Computed values

Q: What does r2SCAN give for orthorhombic intermetallic Cu4AuGa2 in Immm?
A: The R(450 nm) is 65 %, the R(550 nm) is 67 %, the R(633 nm) is 71 % and the R(650 nm) is 73 %.